Simulation summary

According to DFT (r2SCAN), orthorhombic NiRh<sub>6</sub>Pt<sub>5</sub> in No. 71 has a magnetic moment on the nickel atom of 1.14 μ_B. At the r2SCAN+rVV10 level, tetragonal AgCu<sub>2</sub>GaTe<sub>4</sub> in No. 121 shows a perceptual lightness L* of 44, a CIE a* of -14, a CIE b* of -19 and a chroma C* of 24. At the DFT (r2SCAN) level, tetragonal CaPt<sub>2</sub>GaSi in No. 129 shows a DOS at the Fermi level (SOC included) of 0.53 per eV per atom. When GaO(OH) (orthorhombic, Pnma) is measured, the density is 5.23 g/cm³ (298 K). At the DFT (r2SCAN) level, beta-GaO(OH) in Pmn21 shows a calculated density of 5.39 g/cm^3 and a crystal binding energy relative to isolated atoms of 4.39 eV/atom.